Task: estimate the r²SCAN result for Mn₃C (space group Cmcm, No. 63).
Answer: electrons per atom (filled shells, Mn 3d) 5.6, band centre from the Fermi level (filled shells, Mn 3d) -2.86 eV, electrons per atom (filled shells, C 2p) 3.6 and band centre from the Fermi level (filled shells, C 2p) -5.00 eV

Task: estimate the r²SCAN+U result for Li₄CoSiO₆ (space group C2, No. 5).
Answer: electrons per atom (filled shells, Co 3d) 7.0, band centre from the valence band top (filled shells, Co 3d) -3.39 eV, electrons per atom (filled shells, Si 3p) 0.8, band centre from the valence band top (filled shells, Si 3p) -4.89 eV, electrons per atom (filled shells, O 2p) 5.1 and band centre from the valence band top (filled shells, O 2p) -2.81 eV

Q: What does r²SCAN give for V4CuGaC2 (space group P-6m2)?
A: The electrons per atom (filled shells, V 3d) is 3.9, the band centre from the Fermi level (filled shells, V 3d) is -2.61 eV, the electrons per atom (filled shells, Cu 3d) is 9.7, the band centre from the Fermi level (filled shells, Cu 3d) is -3.07 eV, the electrons per atom (filled shells, Ga 4s) is 1.1 and the band centre from the Fermi level (filled shells, Ga 4s) is -6.64 eV.

Q: What does r²SCAN give for La4IrSn8 (space group Pmm2)?
A: The electrons per atom (filled shells, Sn 5s) is 1.4, the band centre from the Fermi level (filled shells, Sn 5s) is -7.03 eV, the electrons per atom (filled shells, Sn 5p) is 2.6 and the band centre from the Fermi level (filled shells, Sn 5p) is -2.15 eV.

Q: What does r²SCAN give for Ba₂Ag₃ZnIn₄ (space group P-4m2, No. 115)?
A: The electrons per atom (filled shells, Ba 5p) is 6.0, the band centre from the Fermi level (filled shells, Ba 5p) is -13.75 eV, the electrons per atom (filled shells, Ag 4d) is 9.8, the band centre from the Fermi level (filled shells, Ag 4d) is -5.00 eV, the electrons per atom (filled shells, Zn 3d) is 10 and the band centre from the Fermi level (filled shells, Zn 3d) is -7.33 eV.

Q: What does r²SCAN+rVV10 give for Ba₃As₂ (space group P-3m1, No. 164)?
A: The electrons per atom (filled shells, Ba 5p) is 6.0, the band centre from the valence band top (filled shells, Ba 5p) is -13.52 eV, the electrons per atom (filled shells, As 4s) is 1.8, the band centre from the valence band top (filled shells, As 4s) is -9.06 eV, the electrons per atom (filled shells, As 4p) is 5.0 and the band centre from the valence band top (filled shells, As 4p) is -1.13 eV.

Q: What does r²SCAN+U give for La4Co3RuO12 (space group P-1)?
A: The electrons per atom (filled shells, La 5d) is 1.1, the band centre from the valence band top (filled shells, La 5d) is -3.37 eV, the electrons per atom (filled shells, La 4f) is 0.2, the band centre from the valence band top (filled shells, La 4f) is -2.36 eV, the electrons per atom (filled shells, Co 3d) is 7.1 and the band centre from the valence band top (filled shells, Co 3d) is -2.75 eV.

Task: estimate the r²SCAN+rVV10 result for Ba₄IrAuI₂ (space group P2/m, No. 10).
Answer: electrons per atom (filled shells, Ba 5p) 6.0, band centre from the Fermi level (filled shells, Ba 5p) -14.12 eV, electrons per atom (filled shells, Ir 5d) 8.9, band centre from the Fermi level (filled shells, Ir 5d) -1.73 eV, electrons per atom (filled shells, Au 5d) 9.8 and band centre from the Fermi level (filled shells, Au 5d) -4.94 eV

Task: estimate the r²SCAN result for TaVB3 (space group Cmcm).
Answer: electrons per atom (filled shells, Ta 5d) 4.0, band centre from the Fermi level (filled shells, Ta 5d) -4.97 eV, electrons per atom (filled shells, V 3d) 3.9, band centre from the Fermi level (filled shells, V 3d) -2.59 eV, electrons per atom (filled shells, B 2p) 2.6 and band centre from the Fermi level (filled shells, B 2p) -5.88 eV

Task: estimate the r²SCAN result for NbFe₂B (space group Cmcm, No. 63).
Answer: electrons per atom (filled shells, Nb 4d) 4.3, band centre from the Fermi level (filled shells, Nb 4d) -2.75 eV, electrons per atom (filled shells, Fe 3d) 6.7, band centre from the Fermi level (filled shells, Fe 3d) -2.66 eV, electrons per atom (filled shells, B 2p) 2.7 and band centre from the Fermi level (filled shells, B 2p) -4.07 eV

Q: What does r²SCAN+rVV10 give for Rb2BaNpTe4 (space group P2/m)?
A: The electrons per atom (filled shells, Rb 4p) is 6.0, the band centre from the valence band top (filled shells, Rb 4p) is -11.00 eV, the electrons per atom (filled shells, Ba 5p) is 6.0, the band centre from the valence band top (filled shells, Ba 5p) is -12.60 eV, the electrons per atom (filled shells, Np 6d) is 2.2 and the electrons per atom (filled shells, Np 5f) is 4.0.

Q: What does r²SCAN give for Au₂InBi (space group Pmmn, No. 59)?
A: The electrons per atom (filled shells, Au 5d) is 9.6, the band centre from the Fermi level (filled shells, Au 5d) is -4.91 eV, the electrons per atom (filled shells, In 5s) is 1.4, the band centre from the Fermi level (filled shells, In 5s) is -5.41 eV, the electrons per atom (filled shells, In 5p) is 2.0 and the band centre from the Fermi level (filled shells, In 5p) is -3.56 eV.

Q: What does r²SCAN+rVV10 give for AgCd₃Br₈ (space group C2/m, No. 12)?
A: The electrons per atom (filled shells, Ag 4d) is 9.6, the band centre from the Fermi level (filled shells, Ag 4d) is -3.34 eV, the electrons per atom (filled shells, Cd 4d) is 10, the band centre from the Fermi level (filled shells, Cd 4d) is -7.59 eV, the electrons per atom (filled shells, Br 4p) is 5.5 and the band centre from the Fermi level (filled shells, Br 4p) is -2.07 eV.

Task: estimate the r²SCAN result for YBO₂Se (space group Cmc2₁, No. 36).
Answer: electrons per atom (filled shells, Y 4d) 1.5, band centre from the valence band top (filled shells, Y 4d) -3.24 eV, electrons per atom (filled shells, B 2p) 1.1, band centre from the valence band top (filled shells, B 2p) -7.30 eV, electrons per atom (filled shells, O 2p) 4.9 and band centre from the valence band top (filled shells, O 2p) -5.43 eV

Task: estimate the r²SCAN result for PdAgGa₄ (space group Fddd, No. 70).
Answer: electrons per atom (filled shells, Ga 4p) 2.0 and band centre from the Fermi level (filled shells, Ga 4p) -3.77 eV

Task: estimate the r²SCAN result for Cs₂Pd(NO₃)₄ (space group P2₁/c, No. 14).
Answer: electrons per atom (filled shells, Cs 5p) 6.0, band centre from the valence band top (filled shells, Cs 5p) -6.57 eV, electrons per atom (filled shells, Pd 4d) 8.6, band centre from the valence band top (filled shells, Pd 4d) -1.50 eV, electrons per atom (filled shells, N 2p) 1.8 and band centre from the valence band top (filled shells, N 2p) -8.56 eV